First-principles data

| compound | symmetry | system | functional | result | experiment |
|---|---|---|---|---|---|
| Na$_2$Cr$_2$TiTe$_6$ | C2/m | - | r²SCAN+rVV10 | energy above hull 34 meV/atom; cohesive energy 3.44 eV/atom; states at Fermi level 0.11 per eV per atom; unenhanced Sommerfeld coefficient 2.9 mJ/(mol K²); density 5.25 g/cm³; formation energy with spin-orbit coupling -0.736 eV/atom | - |
| CuGaO2 | Pna21 | - | a learned potential, harmonic, on a structure that the potential relaxed and DFT didn't | ratio of the lowest phonon gap's upper edge to its lower (1 if there is no gap) by a learned potential 1.27; zero-point energy by a learned potential 60.1 meV per atom; vibrational entropy at 298 K by a learned potential 102.8 J/(mol K) | CuGaO2 (R-3m): standard entropy = 83.3 J/(mol K) (298 K) |
| Sn$_4$Bi$_2$Sb | R-3m | - | r²SCAN+rVV10 | energy above hull 53 meV/atom; cohesive energy 3.06 eV/atom; states at Fermi level 0.37 per eV per atom; unenhanced Sommerfeld coefficient 6.16 mJ/(mol K²); density 7.97 g/cm³; formation energy with spin-orbit coupling 0.056 eV/atom | - |
| ordered MgZr$_{0.5}$Ti$_{0.5}$ | - | (110) slab, ≈8 Å thick, Mg → Ag substitution at the outermost Mg sites | PBEsol+DMFT | electronic heat capacity coefficient γ 6.980 mJ/(mol K²) | - |
| Ir$_3$Ru$_4$ | Imm2 | - | PBEsol+DMFT | electronic heat capacity coefficient γ 16.989 mJ/(mol K²) | - |
| VCrMn2 | P4/mmm | - | DFT-r2SCAN | energy above hull 0.0 meV/atom; cohesive energy 3.79 eV/atom; states at Fermi level 0.34 per eV per atom; unenhanced Sommerfeld coefficient 3.20 mJ/(mol K²); density 6.39 g/cm³ | - |
| Ru$_3$CuCo$_3$ | R3m | - | PBEsol+DMFT | electronic heat capacity coefficient γ 38.045 mJ/(mol K²) | - |
| PdPt$_9$Sn$_2$ | P4/mmm | - | DFT-r2SCAN | energy above hull 36 meV/atom; cohesive energy 5.39 eV/atom; states at Fermi level 1.01 per eV per atom; unenhanced Sommerfeld coefficient 28.6 mJ/(mol K²); density 18.25 g/cm³; formation energy with spin-orbit coupling -0.220 eV/atom | - |
| CoAgPtNiAl$_4$ | Pmmm | - | PBEsol+DMFT | electronic heat capacity coefficient γ 12.104 mJ/(mol K²) | - |
| Ta$_3$Ni$_4$ | I4/mmm | uniaxial [100] strain of -2% | PBEsol+DMFT | electronic heat capacity coefficient γ 9.450 mJ/(mol K²) | - |
| HfVSnS$_6$ | Cm | - | PBEsol+DMFT | electronic heat capacity coefficient γ 25.794 mJ/(mol K²) | - |
| Ti$_2$W$_{10}$Al$_3$Cu | Fmm2 | under biaxial strain of +1.5% in the (001) plane | PBEsol+DMFT | electronic heat capacity coefficient γ 32.02 mJ/(mol K²) | - |
| HfTaV$_2$Ge$_2$ | P4mm | - | PBEsol+DMFT | electronic heat capacity coefficient γ 6.930 mJ/(mol K²) | - |
| Ta$_3$Nb$_2$Fe | Cmmm | (010) facet, 13.5-Å-thick slab | PBEsol+DMFT | electronic heat capacity coefficient γ 18.864 mJ/(mol K²) | - |
| CaRh$_2$O$_4$ | Pnma | - | r²SCAN, harmonic, at constant volume | harmonic heat capacity at 298 K by r2SCAN 130.9 J/(mol K) | - |
| NiPtIrO$_6$ | P-31c | - | r²SCAN+U | isochoric heat capacity (50 K) 22.5 J/(mol K); isochoric heat capacity (100 K) 62.1 J/(mol K); isochoric heat capacity (200 K) 126.0 J/(mol K); isochoric heat capacity (298 K) 164.7 J/(mol K); isochoric heat capacity (600 K) 206.1 J/(mol K); isochoric heat capacity (1000 K) 217.8 J/(mol K) | - |